Computed values

VFe in P21/m by LDA (remark: not the ground state) => total magnetic moment 1.27 μB per formula unit
NaSrBiO3 in P31, no. 144 by r2SCAN+rVV10 => total spin moment 0.00 μB per formula unit
TlHg2F3 in P4/nmm by PBE => net magnetic moment 0.00 μB per formula unit
V7FeO12F4 in Amm2, no. 38 by r2SCAN (remark: another spin order may be lower) => net moment 15.00 μB/formula unit
BaGd2Se3 in P-3m1, no. 164 by HSE06 (remark: not the ground state) => net magnetisation 14.62 μB per formula unit
Ca2RuSi2 in Immm, no. 71 by r2SCAN => total spin moment 0.00 μB/formula unit
Fe3Al in Fm-3m by r2SCAN+D4 => net magnetisation 7.37 μB per formula unit
ScCrF5 in C2/c, no. 15 by r2SCAN+U (remark: the magnetic order is undecided) => magnetic moment 4.00 μB/formula unit
CuPd5Se8 in C2/m, no. 12 by r2SCAN => net magnetic moment 0.00 μB/formula unit
LiPt3BeZn in P4mm, no. 99 by r2SCAN => total magnetic moment per formula unit 0.00 Bohr magnetons
Rh3Ga in Fm-3m, no. 225 by LDA (VWN) => net moment 0.00 μB/formula unit
Gd2RuAl in P63cm by PBE+U (remark: another spin order may be lower) => total spin moment per formula unit 14.71 μB